Zr₃TiO₄S₄ [#99], wavelength: 193
functional: HSE06 with independent particles, at long wavelengths
n(0) (HSE06, IPA): 3.06
static birefringence Δn (HSE06, IPA): 0.075